* SrMg30FeO32 (space group P4/mmm): r2SCAN+U effective mass of conduction electrons within the a–b plane 0.37 m₀, electron effective mass along c 0.39 m₀
* tetragonal LiCa₂NSe (space group P4/mmm, tetragonal): DFT (r2SCAN) effective mass of conduction electrons within the a–b plane 0.45 m₀, electron effective mass along c 0.36 m₀
* monoclinic Cs₂Ca₂P₆O₁₈·2H₂O (space group P2₁/c, monoclinic): DFT (r2SCAN) electron effective mass at 16° from the normal to the ab plane 0.50 m₀, b-axis electron effective mass 0.52 m₀, electron mass 16° off the a-axis 0.53 m₀
* tetragonal Cs₃NiH₅ (space group P4/mbm, tetragonal): DFT (r2SCAN) effective mass of conduction electrons within the a–b plane 0.99 m₀, electron effective mass along c 0.70 m₀
* monoclinic Ag(C₆H₄N₂)₂(NO₃) (space group C2, monoclinic): r2SCAN+rVV10 electron effective mass at 23° from the normal to the ab plane 1.9 m₀, electron effective mass me* at 15° to [101̄] 2.3 m₀, b-axis electron effective mass 14 m₀
* orthorhombic KLiZnP₂O₇ (space group Pmc2₁, orthorhombic): DFT (r2SCAN) me*[100] 0.52 m₀, electron effective mass along c 0.56 m₀, b-axis electron effective mass 0.57 m₀
* monoclinic KLa(CO₃)₂ (space group C2/c, monoclinic): DFT (r2SCAN) me* at 17° from the (100) plane normal 2.3 m₀, b-axis electron effective mass 2.4 m₀, electron effective mass in a direction tilted 17 degrees from the c axis 43 m₀
* monoclinic CsRbGeSe₂S (space group C2/m, monoclinic): r2SCAN+rVV10 electron effective mass at 20° from the normal to the ab plane 0.90 m₀, b-axis electron effective mass 0.91 m₀, electron mass 20° off the a-axis 2.6 m₀
* Mg4FeO5 (space group P-1): r2SCAN+U me*[100] 4.2 m₀
* IrAsTe (space group P21/c): DFT (r2SCAN) b-axis electron effective mass 0.35 m₀, me* at 18° from the (100) plane normal 0.53 m₀, electron effective mass in a direction tilted 18 degrees from the c axis 0.62 m₀
* MnI2·2H2O (space group C2/m): r2SCAN+U+rVV10 electron effective mass perpendicular to the ab plane 0.89 m₀, me*[100] 4.8 m₀, b-axis electron effective mass 7.9 m₀
* orthorhombic BaVOF₄ (space group Fdd2, orthorhombic): r2SCAN+U b-axis electron effective mass 19 m₀, electron effective mass along c 25 m₀, me*[100] 25 m₀
* BaSr2AlO4F (space group I4/mcm): DFT (r2SCAN) effective mass of conduction electrons within the a–b plane 1.4 m₀, electron effective mass along c 0.75 m₀
* Cs3Sm2TbSe6 (space group C2/m): r2SCAN+rVV10 me*[100] 0.43 m₀, b-axis electron effective mass 0.44 m₀, electron effective mass perpendicular to the ab plane 0.58 m₀
* monoclinic CuTaF₆ (space group C2/m, monoclinic): r2SCAN+rVV10 electron effective mass me* at 2° to [101̄] 2.9 m₀, b-axis electron effective mass 8.1 m₀, electron effective mass me* at 7° to [101] 12 m₀
* Ag3SBr (space group Cmcm): DFT (r2SCAN) me*[100] 0.15 m₀, electron effective mass along c 0.20 m₀, b-axis electron effective mass 0.29 m₀
* trigonal TlHgNpBr₆ (space group P312, trigonal): r2SCAN+rVV10 effective mass of conduction electrons within the a–b plane 1.1 m₀, electron effective mass along c 0.91 m₀
* triclinic C₄H₇N₇O₄ (space group P1̄, triclinic): r2SCAN+rVV10 effective mass of electrons at an angle of 11° to the crystallographic b axis 5.2 m₀, me* at 6° from the (100) plane normal 6.0 m₀, electron effective mass in a direction tilted 7 degrees from the c axis 24 m₀
* monoclinic ZnBe₂Se₃ (space group Cc, monoclinic): DFT (r2SCAN) b-axis electron effective mass 0.28 m₀, me* at 35° from the (100) plane normal 0.33 m₀, electron effective mass in a direction tilted 35 degrees from the c axis 0.80 m₀
* rhombohedral ThPuBr₆ (space group R3̄, rhombohedral): r2SCAN+rVV10 effective mass of conduction electrons within the a–b plane 16 m₀, electron effective mass along c 15 m₀
* K2SrOsO5 (space group Immm): DFT (r2SCAN) b-axis electron effective mass 0.55 m₀, me*[100] 2.6 m₀, electron effective mass along c 4.7 m₀
* orthorhombic Cs₂GaSb₂ (space group Pnma, orthorhombic): r2SCAN+rVV10 electron effective mass along c 0.31 m₀, me*[100] 0.75 m₀, b-axis electron effective mass 1.5 m₀
* monoclinic Mn(C₄H₄N₂)₂(SeCN)₂ (space group C2/m, monoclinic): r2SCAN+rVV10 b-axis electron effective mass 1.6 m₀, me* at 13° from the (100) plane normal 12 m₀, electron effective mass in a direction tilted 13 degrees from the c axis 28 m₀
* orthorhombic BaMoOF₄ (space group Pbcm, orthorhombic): r2SCAN+U electron effective mass along c 1.2 m₀, me*[100] 40 m₀